First-principles data

Calculations on monoclinic CuCa2TeO6 (P21/c, #14) with r2SCAN meta-GGA (remark: elastically unstable) yield a single-crystal elastic constant C46 of -7.8 GPa. With r2SCAN+U, we obtain for triclinic NiMg7Si4O16 (P-1, #2) a single-crystal elastic constant C45 of -0.2 GPa, a single-crystal elastic constant C46 of 0.1 GPa and a single-crystal elastic constant C56 of -0.4 GPa. Calculations on tetragonal AlCo6Ge (P4/mmm, #123) with r2SCAN meta-GGA yield a single-crystal elastic constant C11 of 189 GPa, a single-crystal elastic constant C12 of 142 GPa, a single-crystal elastic constant C13 of 147 GPa, a single-crystal elastic constant C33 of 206 GPa, a single-crystal elastic constant C44 of 130 GPa and a single-crystal elastic constant C66 of 132 GPa. Calculations on tetragonal MnCr3Ta4 (P4/mmm, #123) with r2SCAN meta-GGA yield a single-crystal elastic constant C11 of 401 GPa, a single-crystal elastic constant C12 of 132 GPa, a single-crystal elastic constant C13 of 129 GPa, a single-crystal elastic constant C33 of 382 GPa, a single-crystal elastic constant C44 of 79.0 GPa and a single-crystal elastic constant C66 of 79.1 GPa.